η-TiNi3 in P63/mmc by r²SCAN → vibrational Helmholtz free energy at 50 K 40 meV per atom, vibrational Helmholtz free energy at 100 K 38 meV per atom, vibrational Helmholtz free energy at 200 K 26 meV per atom, vibrational Helmholtz free energy at 298 K 3 meV per atom, vibrational Helmholtz free energy at 600 K -108 meV per atom, vibrational Helmholtz free energy at 1000 K -314 meV per atom
alpha-Ga4GeO8 by r²SCAN → vibrational Helmholtz free energy at 50 K 75 meV per atom, vibrational Helmholtz free energy at 100 K 74 meV per atom, vibrational Helmholtz free energy at 200 K 67 meV per atom, vibrational Helmholtz free energy at 298 K 54 meV per atom, vibrational Helmholtz free energy at 600 K -22 meV per atom, vibrational Helmholtz free energy at 1000 K -177 meV per atom
AgNiRuF6 in P-31c by r2SCAN+U → vibrational Helmholtz free energy at 50 K 47 meV per atom, vibrational Helmholtz free energy at 100 K 44 meV per atom, vibrational Helmholtz free energy at 200 K 30 meV per atom, vibrational Helmholtz free energy at 298 K 6 meV per atom, vibrational Helmholtz free energy at 600 K -105 meV per atom, vibrational Helmholtz free energy at 1000 K -311 meV per atom
Pt5ZnP in P4/mmm by r²SCAN → vibrational Helmholtz free energy at 50 K 26 meV per atom, vibrational Helmholtz free energy at 100 K 20 meV per atom, vibrational Helmholtz free energy at 200 K -3 meV per atom, vibrational Helmholtz free energy at 298 K -38 meV per atom, vibrational Helmholtz free energy at 600 K -187 meV per atom, vibrational Helmholtz free energy at 1000 K -445 meV per atom
ScCoAl5 in P4/mmm by r²SCAN → vibrational Helmholtz free energy at 50 K 48 meV per atom, vibrational Helmholtz free energy at 100 K 47 meV per atom, vibrational Helmholtz free energy at 200 K 38 meV per atom, vibrational Helmholtz free energy at 298 K 19 meV per atom, vibrational Helmholtz free energy at 600 K -79 meV per atom, vibrational Helmholtz free energy at 1000 K -266 meV per atom
BaMo3Te3 in P6_3/m by r2SCAN+rVV10 → vibrational Helmholtz free energy at 50 K 26 meV per atom, vibrational Helmholtz free energy at 100 K 21 meV per atom, vibrational Helmholtz free energy at 200 K -2 meV per atom, vibrational Helmholtz free energy at 298 K -36 meV per atom, vibrational Helmholtz free energy at 600 K -184 meV per atom, vibrational Helmholtz free energy at 1000 K -440 meV per atom
CrSiTe3 in R-3 by r2SCAN+rVV10 → vibrational Helmholtz free energy at 50 K 31 meV per atom, vibrational Helmholtz free energy at 100 K 26 meV per atom, vibrational Helmholtz free energy at 200 K 4 meV per atom, vibrational Helmholtz free energy at 298 K -28 meV per atom, vibrational Helmholtz free energy at 600 K -170 meV per atom, vibrational Helmholtz free energy at 1000 K -416 meV per atom
CaP in P-62m by r²SCAN → vibrational Helmholtz free energy at 50 K 39 meV per atom, vibrational Helmholtz free energy at 100 K 37 meV per atom, vibrational Helmholtz free energy at 200 K 23 meV per atom, vibrational Helmholtz free energy at 298 K 0.0 meV per atom, vibrational Helmholtz free energy at 600 K -115 meV per atom, vibrational Helmholtz free energy at 1000 K -326 meV per atom
PrEr3S6 in P21/m by r²SCAN → vibrational Helmholtz free energy at 50 K 34 meV per atom, vibrational Helmholtz free energy at 100 K 30 meV per atom, vibrational Helmholtz free energy at 200 K 13 meV per atom, vibrational Helmholtz free energy at 298 K -16 meV per atom, vibrational Helmholtz free energy at 600 K -145 meV per atom, vibrational Helmholtz free energy at 1000 K -375 meV per atom
Ca2Mn(PO4)2·2H2O in P-1 by r2SCAN+U → vibrational Helmholtz free energy at 50 K 131 meV per atom, vibrational Helmholtz free energy at 100 K 130 meV per atom, vibrational Helmholtz free energy at 200 K 124 meV per atom, vibrational Helmholtz free energy at 298 K 112 meV per atom, vibrational Helmholtz free energy at 600 K 46 meV per atom, vibrational Helmholtz free energy at 1000 K -88 meV per atom
cubic CaMn7O12 by r2SCAN+U → vibrational Helmholtz free energy at 50 K 64 meV per atom, vibrational Helmholtz free energy at 100 K 62 meV per atom, vibrational Helmholtz free energy at 200 K 54 meV per atom, vibrational Helmholtz free energy at 298 K 39 meV per atom, vibrational Helmholtz free energy at 600 K -45 meV per atom, vibrational Helmholtz free energy at 1000 K -213 meV per atom
TaRuP in Pnma by r²SCAN → vibrational Helmholtz free energy at 50 K 42 meV per atom, vibrational Helmholtz free energy at 100 K 39 meV per atom, vibrational Helmholtz free energy at 200 K 24 meV per atom, vibrational Helmholtz free energy at 298 K 0.0 meV per atom, vibrational Helmholtz free energy at 600 K -115 meV per atom, vibrational Helmholtz free energy at 1000 K -326 meV per atom
BaZrWO6 in P-31c by r²SCAN → vibrational Helmholtz free energy at 50 K 64 meV per atom, vibrational Helmholtz free energy at 100 K 61 meV per atom, vibrational Helmholtz free energy at 200 K 48 meV per atom, vibrational Helmholtz free energy at 298 K 28 meV per atom, vibrational Helmholtz free energy at 600 K -70 meV per atom, vibrational Helmholtz free energy at 1000 K -256 meV per atom
YGeF7 in P2_1/c by r²SCAN → vibrational Helmholtz free energy at 50 K 58 meV per atom, vibrational Helmholtz free energy at 100 K 56 meV per atom, vibrational Helmholtz free energy at 200 K 46 meV per atom, vibrational Helmholtz free energy at 298 K 27 meV per atom, vibrational Helmholtz free energy at 600 K -68 meV per atom, vibrational Helmholtz free energy at 1000 K -250 meV per atom
potassium sodalite (K4Al3Si3O12Cl) by r²SCAN → vibrational Helmholtz free energy at 50 K 80 meV per atom, vibrational Helmholtz free energy at 100 K 78 meV per atom, vibrational Helmholtz free energy at 200 K 69 meV per atom, vibrational Helmholtz free energy at 298 K 52 meV per atom, vibrational Helmholtz free energy at 600 K -33 meV per atom, vibrational Helmholtz free energy at 1000 K -199 meV per atom
SbOF3 in P212121 by r²SCAN → vibrational Helmholtz free energy at 50 K 62 meV per atom, vibrational Helmholtz free energy at 100 K 59 meV per atom, vibrational Helmholtz free energy at 200 K 48 meV per atom, vibrational Helmholtz free energy at 298 K 28 meV per atom, vibrational Helmholtz free energy at 600 K -69 meV per atom, vibrational Helmholtz free energy at 1000 K -253 meV per atom
inverse spinel NiGa2O4 in Imma by r2SCAN+U → vibrational Helmholtz free energy at 50 K 71 meV per atom, vibrational Helmholtz free energy at 100 K 70 meV per atom, vibrational Helmholtz free energy at 200 K 63 meV per atom, vibrational Helmholtz free energy at 298 K 50 meV per atom, vibrational Helmholtz free energy at 600 K -27 meV per atom, vibrational Helmholtz free energy at 1000 K -183 meV per atom
CrSbO4 in Cmmm by r2SCAN+U → vibrational Helmholtz free energy at 50 K 79 meV per atom, vibrational Helmholtz free energy at 100 K 78 meV per atom, vibrational Helmholtz free energy at 200 K 72 meV per atom, vibrational Helmholtz free energy at 298 K 60 meV per atom, vibrational Helmholtz free energy at 600 K -11 meV per atom, vibrational Helmholtz free energy at 1000 K -159 meV per atom
BaNiP2O7 in P-1 by r2SCAN+U → vibrational Helmholtz free energy at 50 K 88 meV per atom, vibrational Helmholtz free energy at 100 K 86 meV per atom, vibrational Helmholtz free energy at 200 K 77 meV per atom, vibrational Helmholtz free energy at 298 K 61 meV per atom, vibrational Helmholtz free energy at 600 K -18 meV per atom, vibrational Helmholtz free energy at 1000 K -176 meV per atom
C4H12Cl2FeO4 in P2_1/c by r2SCAN+rVV10 → vibrational Helmholtz free energy at 50 K 210 meV per atom, vibrational Helmholtz free energy at 100 K 209 meV per atom, vibrational Helmholtz free energy at 200 K 202 meV per atom, vibrational Helmholtz free energy at 298 K 192 meV per atom, vibrational Helmholtz free energy at 600 K 138 meV per atom, vibrational Helmholtz free energy at 1000 K 29 meV per atom
Li5NbO5 in C2/c by r²SCAN → vibrational Helmholtz free energy at 50 K 74 meV per atom, vibrational Helmholtz free energy at 100 K 73 meV per atom, vibrational Helmholtz free energy at 200 K 67 meV per atom, vibrational Helmholtz free energy at 298 K 54 meV per atom, vibrational Helmholtz free energy at 600 K -19 meV per atom, vibrational Helmholtz free energy at 1000 K -171 meV per atom
KGd(CO3)2 in C2/c by r²SCAN → vibrational Helmholtz free energy at 50 K 97 meV per atom, vibrational Helmholtz free energy at 100 K 94 meV per atom, vibrational Helmholtz free energy at 200 K 83 meV per atom, vibrational Helmholtz free energy at 298 K 64 meV per atom, vibrational Helmholtz free energy at 600 K -23 meV per atom, vibrational Helmholtz free energy at 1000 K -189 meV per atom
LiSrCoF6 in P21/c by r2SCAN+U → vibrational Helmholtz free energy at 50 K 50 meV per atom, vibrational Helmholtz free energy at 100 K 47 meV per atom, vibrational Helmholtz free energy at 200 K 35 meV per atom, vibrational Helmholtz free energy at 298 K 13 meV per atom, vibrational Helmholtz free energy at 600 K -92 meV per atom, vibrational Helmholtz free energy at 1000 K -288 meV per atom
Na2Cr2TiS6 in C2/m by r²SCAN → vibrational Helmholtz free energy at 50 K 41 meV per atom, vibrational Helmholtz free energy at 100 K 39 meV per atom, vibrational Helmholtz free energy at 200 K 26 meV per atom, vibrational Helmholtz free energy at 298 K 3 meV per atom, vibrational Helmholtz free energy at 600 K -110 meV per atom, vibrational Helmholtz free energy at 1000 K -317 meV per atom
NiRhBO5 in P-1 by r2SCAN+U → vibrational Helmholtz free energy at 50 K 87 meV per atom, vibrational Helmholtz free energy at 100 K 86 meV per atom, vibrational Helmholtz free energy at 200 K 80 meV per atom, vibrational Helmholtz free energy at 298 K 69 meV per atom, vibrational Helmholtz free energy at 600 K 3 meV per atom, vibrational Helmholtz free energy at 1000 K -138 meV per atom
BeSiP2 in I-42d by r²SCAN → vibrational Helmholtz free energy at 50 K 71 meV per atom, vibrational Helmholtz free energy at 100 K 70 meV per atom, vibrational Helmholtz free energy at 200 K 64 meV per atom, vibrational Helmholtz free energy at 298 K 51 meV per atom, vibrational Helmholtz free energy at 600 K -25 meV per atom, vibrational Helmholtz free energy at 1000 K -180 meV per atom
CuZn2AlTe4 in I-42m by r2SCAN+rVV10 → vibrational Helmholtz free energy at 50 K 26 meV per atom, vibrational Helmholtz free energy at 100 K 20 meV per atom, vibrational Helmholtz free energy at 200 K -4 meV per atom, vibrational Helmholtz free energy at 298 K -39 meV per atom, vibrational Helmholtz free energy at 600 K -190 meV per atom, vibrational Helmholtz free energy at 1000 K -449 meV per atom
CsGdMnSe3 in Cmcm by r2SCAN+rVV10 → vibrational Helmholtz free energy at 50 K 21 meV per atom, vibrational Helmholtz free energy at 100 K 15 meV per atom, vibrational Helmholtz free energy at 200 K -12 meV per atom, vibrational Helmholtz free energy at 298 K -51 meV per atom, vibrational Helmholtz free energy at 600 K -213 meV per atom, vibrational Helmholtz free energy at 1000 K -488 meV per atom
KGa2Cl7 in Pna2_1 by r2SCAN+rVV10 → vibrational Helmholtz free energy at 50 K 30 meV per atom, vibrational Helmholtz free energy at 100 K 24 meV per atom, vibrational Helmholtz free energy at 200 K -1 meV per atom, vibrational Helmholtz free energy at 298 K -36 meV per atom, vibrational Helmholtz free energy at 600 K -185 meV per atom, vibrational Helmholtz free energy at 1000 K -442 meV per atom
EuIrAgH6 in F-43m by r²SCAN → vibrational Helmholtz free energy at 50 K 139 meV per atom, vibrational Helmholtz free energy at 100 K 136 meV per atom, vibrational Helmholtz free energy at 200 K 124 meV per atom, vibrational Helmholtz free energy at 298 K 106 meV per atom, vibrational Helmholtz free energy at 600 K 27 meV per atom, vibrational Helmholtz free energy at 1000 K -122 meV per atom
Ca3Te2Se in Immm by r2SCAN+rVV10 → vibrational Helmholtz free energy at 50 K 24 meV per atom, vibrational Helmholtz free energy at 100 K 19 meV per atom, vibrational Helmholtz free energy at 200 K -4 meV per atom, vibrational Helmholtz free energy at 298 K -38 meV per atom, vibrational Helmholtz free energy at 600 K -188 meV per atom, vibrational Helmholtz free energy at 1000 K -447 meV per atom
Cs2HAsO4·2H2O in P2_1/c by r²SCAN → vibrational Helmholtz free energy at 50 K 147 meV per atom, vibrational Helmholtz free energy at 100 K 144 meV per atom, vibrational Helmholtz free energy at 200 K 130 meV per atom, vibrational Helmholtz free energy at 298 K 110 meV per atom, vibrational Helmholtz free energy at 600 K 22 meV per atom, vibrational Helmholtz free energy at 1000 K -141 meV per atom